Calculated properties

orthorhombic NbO4V (No. 26)
functional: HSEsol
unit cell volume (Z = 2): 143.4 Å³

rhombohedral AlIn3Sb4 (No. 160)
functional: rMS-RPBEl
unit cell volume (hexagonal axes): 822.6 Å³
number of formula units Z: 3

tetragonal Ag4NiPdSn2 (No. 115)
functional: PET-OMat-S (machine-learned potential)
remark: doubtful: it relaxed to a cell whose proportions differ from the given one's by over 8%
cell volume (Z = 1): 142.5 Å³
volume per atom: 17.81 Å³

Lu16Cu15CoO48 (P-1)
functional: r2SCAN+U
volume of the unit cell: 867.2 Å³
number of atoms in the cell: 80